First-principles data

When Zr<sub>8</sub>Mo<sub>4</sub>O<sub>15</sub>(O<sub>2</sub>)(PO<sub>4</sub>)<sub>8</sub> [P1] is calculated with DFT-HSE06, the net moment is 0.00 μB/formula unit.
We ran DFT-r2SCAN on CsCoO<sub>2</sub> [C2/c] and found that its magnetic moment is 0.00 μB/formula unit.
We ran DFT-r2SCAN on Cs<sub>3</sub>CuSiSe<sub>4</sub> [Cm] and found that its magnetic moment is 0.00 μB per formula unit.
When GaMn [Pm-3m] is calculated with SCAN (remark: not the ground state), the net magnetic moment is 0.00 μB per formula unit.